| formula | symmetry | functional | result |
|---|---|---|---|
| In1 Se2 Tl1 | I4/mcm | HSE06+D3 | unit-cell volume 425.0 Å³; number of formula units Z 4; volume per atom 26.56 Å³ |
| Ge3 Mg1 O6 Zn2 | P3m1 | DFT (PBE) | unit cell volume 188.2 Å³; number of formula units Z 1; volume per atom 15.69 Å³ |
| purple plague (AuAl2) | - | rSCAN | unit cell volume 216.8 Å³; number of formula units Z 4; volume per atom 18.07 Å³ |
| PdPtAsI | P3m1 | DFT (PBEsol) | volume of the conventional unit cell 81.70 Å³; number of formula units Z 1 |
| orthorhombic tridymite (SiO2) | C222_1 | non-SCC DFTB (tight binding) | unit cell volume 333.7 Å³; number of formula units Z 8; volume per atom 13.90 Å³ |
| La1 Rh1 Zn1 | Pnma | DFT (r2SCAN) | volume of the conventional unit cell 246.2 Å³; number of formula units Z 4 |
| Rh3 Sn1 Zn2 | P-3m1 | DFT (r2SCAN) | cell volume V 86.34 Å³; number of formula units Z 1; volume per atom 14.39 Å³ |
| Ge2 Si3 | Cm | DFT (PBEsol) | unit cell volume 423.3 Å³; number of formula units Z 4 |